First-principles data

With r²SCAN, we obtain for CsK2TlCl4 (P2/m) (+1.5% biaxial strain in the (010) plane, other dimensions held) an electron band mass of 0.72 mₑ.